M'-lutetium tantalate [P2/c, #13]
functional: r2SCAN
mean longitudinal polar phonon: 67 meV

NaCu3Te2 [R-3m]
functional: r2SCAN
mean longitudinal polar phonon: 14 meV

LaBiO2Te [I4mm]
functional: r2SCAN
mean longitudinal polar phonon: 30 meV

cubic Ag3TaS4 [P-43m, #215]
functional: r²SCAN+rVV10 and r²SCAN
mean longitudinal polar phonon: 39 meV

W3Te4Se2 [P-6m2]
functional: r²SCAN+rVV10 and r²SCAN
mean longitudinal polar phonon: 26 meV

triclinic BiZrO4 [P-1, #2]
functional: r2SCAN
mean longitudinal polar phonon: 64 meV

orthorhombic YMgScS4 [Imma, #74]
functional: r2SCAN
mean longitudinal polar phonon: 44 meV

rhombohedral K3Cu3P2 [R-3m, #166]
functional: r2SCAN
mean longitudinal polar phonon: 18 meV

orthorhombic ordered Mg0.5Zn0.5Se [Pnma, #62]
functional: r²SCAN+rVV10 and r²SCAN
mean longitudinal polar phonon: 33 meV